Lu<sub>2</sub>Cu<sub>2</sub>Se<sub>3</sub>S [P2<sub>1</sub>] was studied in r2SCAN+D4, where its total spin moment equals 0.00 μB/formula unit.

Within r2SCAN+rVV10, Li3(N3)2Cl [C2/m] is found to have a total magnetic moment per formula unit of 0.00 μB.

Within r2SCAN+U, Ce2ThBr10 [I4/mmm] (remark: the magnetic order is undecided) is found to have a total spin moment per formula unit of 2.00 μB.

Within r²SCAN, KNaSb<sub>2</sub>S<sub>4</sub> [P1] is found to have a total magnetic moment of 0.00 μB per formula unit.

Within GGA-PBEsol, full-Heusler Co<sub>2</sub>TiSi is found to have a magnetic moment per formula unit of 1.97 μB.

Hf3ZrOs5Sn [R-3m] was studied in r²SCAN, where its magnetic moment per formula unit equals 0.00 μB.

Within LDA, Mg<sub>3</sub>Cu<sub>2</sub> [P4<sub>1</sub>32] is found to have a net magnetic moment of 0.00 μB/formula unit.

Ca<sub>3</sub>Fe<sub>4</sub>V<sub>6</sub>O<sub>24</sub> [P-1] was studied in r²SCAN, where its total magnetic moment equals 0.00 μB/formula unit.

Co<sub>2</sub>Cu<sub>5</sub>Ni [P2/m] was studied in GGA-PBEsol (remark: another spin order may be lower), where its net magnetic moment equals 3.13 μB per formula unit.

Within r²SCAN, Ca5Bi2O2 [Imma] is found to have a total spin moment per formula unit of 0.00 μB.

arsenic trioxide (As<sub>2</sub>O<sub>3</sub>) [P-3m1] was studied in GGA-PBE, where its magnetic moment per formula unit equals 0.00 μB.

Within r²SCAN, CaAl<sub>3</sub>C<sub>3</sub> [P6<sub>3</sub>/mmc] (remark: the magnetic order is undecided) is found to have a magnetic moment per formula unit of 0.6 μB.

Within r²SCAN, ScMo2GaB4 [Pmmm] is found to have a net magnetic moment of 0.00 μB/formula unit.

Within r²SCAN, antifluorite magnesium silicide is found to have a magnetic moment of 0.00 μB per formula unit.

full-Heusler Ni<sub>2</sub>MnSn was studied in GGA-PBE, where its total spin moment per formula unit equals 4.07 μB.

BaPbAs [P4/nmm] was studied in r²SCAN, where its magnetic moment equals 0.00 μB/formula unit.

Within r²SCAN, cubic KBaRe2O6 [Fm-3m] is found to have a magnetic moment of 0.00 μB per formula unit.

Within r²SCAN, Ba<sub>2</sub>MgSb<sub>2</sub>O<sub>8</sub> [C2/m] is found to have a total magnetic moment per formula unit of 0.00 μB.

WVSi<sub>2</sub> [Pmc2<sub>1</sub>] was studied in GGA-PBE (remark: another spin order may be lower), where its total magnetization equals 0.72 μB per formula unit.

CdNi<sub>3</sub>O<sub>4</sub> [Pm-3m] was studied in GGA-PBE (remark: doubtful; another spin order may be lower), where its total magnetic moment equals 5.93 μB/formula unit.

Within HSE06+D3(BJ), PuBr3-type neodymium bromide (remark: other calculations of this phase find no net moment) is found to have a total spin moment of 3.0 μB per formula unit.

Within r2SCAN+rVV10, Hf<sub>2</sub>VS<sub>6</sub> [R-3] (remark: another spin order may be lower) is found to have a magnetic moment per formula unit of 1.00 μB.

Li<sub>3</sub>Fe<sub>5</sub>O<sub>12</sub> [R3] was studied in r²SCAN (remark: the magnetic order is undecided), where its magnetic moment equals 0.00 μB/formula unit.

Within r2SCAN+rVV10, titanium triselenide (TiSe<sub>3</sub>) [P2<sub>1</sub>/m] is found to have a total magnetic moment of 0.00 μB/formula unit.